Computed values

We ran PBEsol+DMFT on VNi2Se6 in C2/m and found that its Sommerfeld coefficient γ is 43.632 mJ/(mol K²). When Be4RuGe in F-43m is calculated with PBEsol+DMFT, the Sommerfeld coefficient γ is 1.650 mJ/(mol K²). We ran r2SCAN on CaScSb in I4/mmm and found that its lowest optical phonon frequency at Γ (imaginary shown as negative) is 83.57 cm⁻¹, its average linear thermal expansion coefficient at 300 K is 11.99 ×10⁻⁶ K⁻¹, its Grüneisen coefficient at a temperature of 300 K is 1.276, its heat capacity at 300 K under constant pressure is 74.67 J/(mol K) and its 298.15 K entropy is 110.64 J/(mol K). When CoZnGa4 in Ibam is calculated with r2SCAN, the energy above the convex hull is 80 meV atom⁻¹, the cohesive energy (E_coh) is 2.97 eV/atom, the total DOS at the Fermi energy is 0.23 per eV per atom, the band-structure Sommerfeld coefficient γ_band is 3.24 mJ/(mol K²) and the density is 6.72 g/cc.